DFT results

1. KTl₂ (Fd-3m, cubic): r2SCAN optical transmission window width above the lowest-energy plasmon 0.07 eV, bandwidth of hyperbolic dispersion 0.00 eV, C*ab 2, lightness in CIE L*a*b* colour space 95, a* value -1, b* color value (+ yellow, − blue) 1
2. MgPt₂Al₄ (R-3m, rhombohedral): r2SCAN optical transmission window width above the lowest-energy plasmon 0.00 eV, bandwidth of hyperbolic dispersion 0.00 eV, C*ab 24, lightness in CIE L*a*b* colour space 57, a* value 12, b* color value (+ yellow, − blue) -21
3. Na₂Ta₂O₅ (P4₂/mmc, tetragonal): r2SCAN optical transmission window width above the lowest-energy plasmon 2.38 eV, bandwidth of hyperbolic dispersion 0.70 eV, C*ab 54, lightness in CIE L*a*b* colour space 49, a* value 38, b* color value (+ yellow, − blue) 38
4. purple plague (AuAl2) (Fm-3m): r2SCAN optical transmission window width above the lowest-energy plasmon 0.00 eV, bandwidth of hyperbolic dispersion 0.00 eV, lightness in CIE L*a*b* colour space 65, b* color value (+ yellow, − blue) 4, lowest principal plasma energy 7.72 eV, −ε1/ε2 at 633 nm 2.69
5. SrHf₂N₃ (P-3m1, trigonal): r2SCAN+rVV10 optical transmission window width above the lowest-energy plasmon 0.00 eV, bandwidth of hyperbolic dispersion 0.00 eV, C*ab 39, lightness in CIE L*a*b* colour space 37, a* value 35, b* color value (+ yellow, − blue) -16
6. LuBr₂ (P-3m1, trigonal): r2SCAN+rVV10 optical transmission window width above the lowest-energy plasmon 2.59 eV, bandwidth of hyperbolic dispersion 1.72 eV, C*ab 60, lightness in CIE L*a*b* colour space 63, a* value 23, b* color value (+ yellow, − blue) 55
7. TlBa₂TeO₆ (C2/m, monoclinic): r2SCAN optical transmission window width above the lowest-energy plasmon 0.76 eV, bandwidth of hyperbolic dispersion 0.00 eV, C*ab 11, lightness in CIE L*a*b* colour space 48, a* value -2, b* color value (+ yellow, − blue) 10
8. SrMgSb₂ (P4/nmm, tetragonal): r2SCAN optical transmission window width above the lowest-energy plasmon 0.00 eV, bandwidth of hyperbolic dispersion 1.40 eV, C*ab 16, lightness in CIE L*a*b* colour space 55, a* value 1, b* color value (+ yellow, − blue) -16
9. In₂TeBr (R-3m, rhombohedral): r2SCAN optical transmission window width above the lowest-energy plasmon 0.43 eV, bandwidth of hyperbolic dispersion 0.00 eV, C*ab 10, lightness in CIE L*a*b* colour space 65, a* value -6, b* color value (+ yellow, − blue) -8
10. YScSCl2 (P3m1): r2SCAN+rVV10 optical transmission window width above the lowest-energy plasmon 1.47 eV, bandwidth of hyperbolic dispersion 1.33 eV, C*ab 11, lightness in CIE L*a*b* colour space 71, a* value 2, b* color value (+ yellow, − blue) -11
11. CaY2Te3 (Immm): r2SCAN+rVV10 optical transmission window width above the lowest-energy plasmon 0.00 eV, bandwidth of hyperbolic dispersion 0.00 eV, C*ab 17, lightness in CIE L*a*b* colour space 39, a* value 11, b* color value (+ yellow, − blue) -13
12. Li2MgHg (F-43m): r2SCAN optical transmission window width above the lowest-energy plasmon 0.00 eV, bandwidth of hyperbolic dispersion 0.00 eV, C*ab 30, lightness in CIE L*a*b* colour space 85, a* value 19, b* color value (+ yellow, − blue) 23
13. Ca₃InS₄ (I4/mmm, tetragonal): r2SCAN+rVV10 optical transmission window width above the lowest-energy plasmon 1.10 eV, bandwidth of hyperbolic dispersion 1.11 eV, C*ab 11, lightness in CIE L*a*b* colour space 47, a* value -3, b* color value (+ yellow, − blue) -11
14. KCu₄P₂ (R-3m, rhombohedral): r2SCAN+rVV10 optical transmission window width above the lowest-energy plasmon 0.07 eV, bandwidth of hyperbolic dispersion 1.09 eV, C*ab 7, lightness in CIE L*a*b* colour space 67, a* value -3, b* color value (+ yellow, − blue) -6
15. ThHfZr₂N₄ (R3m, rhombohedral): r2SCAN+rVV10 optical transmission window width above the lowest-energy plasmon 0.00 eV, bandwidth of hyperbolic dispersion 0.00 eV, C*ab 25, lightness in CIE L*a*b* colour space 91, a* value -5, b* color value (+ yellow, − blue) 24